{"compound": "NdPt3Cd2In3", "space_group": "Amm2", "method": "DFT (r2SCAN)", "density [g/cm³]": 11.35, "states at Fermi level [per eV per atom]": 0.421}
{"compound": "CsAs4O6F", "space_group": "P1", "method": "rev-vdW-DF2", "density [g/cm³]": 4.10}
{"compound": "Sr2OsH6", "space_group": "Fm-3m", "method": "DFT (r2SCAN)", "density [g/cm³]": 5.58, "cohesive energy [eV/atom]": 3.55}
{"compound": "Pa2Os2Sn", "space_group": "P4/mbm", "method": "DFT (r2SCAN)", "density [g/cm³]": 15.20, "cohesive energy [eV/atom]": 6.89, "states at Fermi level [per eV per atom]": 0.76}
{"compound": "Y3ScO6", "space_group": "R3", "method": "DFT (r2SCAN)", "density [g/cm³]": 4.92, "energy above competing phases [meV/atom]": 61, "cohesive energy [eV/atom]": 7.15}
{"compound": "GdRuPH", "space_group": "P4/nmm", "method": "DFT (r2SCAN)", "density [g/cm³]": 8.24, "energy above competing phases [meV/atom]": -54, "cohesive energy [eV/atom]": 5.05, "states at Fermi level [per eV per atom]": 0.36}
{"compound": "LuRu2Sn", "space_group": "Fm-3m", "method": "DFT (PBEsol)", "density [g/cm³]": 12.21, "mean distance to the nearest neighbour [Å]": 2.798, "lattice constant a [Å]": 6.461, "mean distance from the Ru site to its 8 nearest neighbours [Å]": 2.798}
{"compound": "Ca3V2O8", "space_group": "R-3m", "method": "DFT (r2SCAN)", "density [g/cm³]": 3.51, "energy above competing phases [meV/atom]": 2, "cohesive energy [eV/atom]": 6.02, "observed": "Ca3V2O8 (II, trigonal, R3c): density 3.172 g/cm³"}
{"compound": "YSn3As4", "space_group": "P4/mmm", "method": "DFT (r2SCAN)", "density [g/cm³]": 6.37, "cohesive energy [eV/atom]": 3.60, "states at Fermi level [per eV per atom]": 0.312}
{"compound": "SrRhH7", "space_group": "R3m", "system": "spin-unpolarized", "method": "DFT (r2SCAN)", "density [g/cm³]": 3.09, "cohesive energy [eV/atom]": 2.94}
{"compound": "FeBrF2", "space_group": "P42/mnm", "method": "r2SCAN+U", "density [g/cm³]": 4.40, "energy above competing phases [meV/atom]": 66}
{"compound": "cubic perovskite RbPbF3", "method": "DFT (r2SCAN)", "density [g/cm³]": 5.25, "energy above competing phases [meV/atom]": 61, "cohesive energy [eV/atom]": 3.88}
{"compound": "Ac6NiMn5O18", "space_group": "P-3", "method": "r2SCAN+U", "density [g/cm³]": 8.81, "energy above competing phases [meV/atom]": 1}
{"compound": "LaAuSn", "space_group": "F-43m", "method": "DFT (r2SCAN)", "density [g/cm³]": 8.93, "energy above competing phases [meV/atom]": -77, "cohesive energy [eV/atom]": 4.49}
{"compound": "InAlP2", "space_group": "Pmc21", "method": "DFT (r2SCAN)", "density [g/cm³]": 3.68, "energy above competing phases [meV/atom]": 11, "cohesive energy [eV/atom]": 3.74}
{"compound": "Pt5GaP", "space_group": "P4/mmm", "method": "DFT (r2SCAN)", "density [g/cm³]": 16.94, "energy above competing phases [meV/atom]": -15, "cohesive energy [eV/atom]": 5.44, "states at Fermi level [per eV per atom]": 0.14}
{"compound": "YHg", "space_group": "Pm-3m", "method": "DFT (r2SCAN)", "density [g/cm³]": 9.45, "cohesive energy [eV/atom]": 2.88, "states at Fermi level [per eV per atom]": 0.67}
{"compound": "Ti2Ni", "space_group": "Fddd", "method": "DFT (PBE)", "density [g/cm³]": 5.70, "energy above competing phases [meV/atom]": 30, "cohesive energy [eV/atom]": 5.38, "states at Fermi level [per eV per atom]": 1.42}
{"compound": "KCuThSe3", "space_group": "Cmcm", "method": "DFT (PBE)", "density [g/cm³]": 5.53, "cohesive energy [eV/atom]": 4.44}
{"compound": "ZrNF", "space_group": "R-3m", "method": "DFT (r2SCAN)", "density [g/cm³]": 5.84, "energy above competing phases [meV/atom]": 40, "cohesive energy [eV/atom]": 6.58}
{"compound": "CmTa4C5", "space_group": "C2/m", "method": "DFT (r2SCAN)", "density [g/cm³]": 14.28, "energy above competing phases [meV/atom]": 33, "cohesive energy [eV/atom]": 7.94, "states at Fermi level [per eV per atom]": 0.28}
{"compound": "BaPdH3", "space_group": "Pm-3m", "method": "DFT (r2SCAN)", "density [g/cm³]": 6.54, "cohesive energy [eV/atom]": 3.17, "states at Fermi level [per eV per atom]": 0.15}
{"compound": "YbZrOs4", "space_group": "P-3m1", "method": "DFT (r2SCAN)", "density [g/cm³]": 16.62, "energy above competing phases [meV/atom]": 5, "cohesive energy [eV/atom]": 7.02, "states at Fermi level [per eV per atom]": 1.23}
{"compound": "Ba2NiCrO6", "space_group": "Fm-3m", "method": "r2SCAN+U", "density [g/cm³]": 6.49, "energy above competing phases [meV/atom]": 144}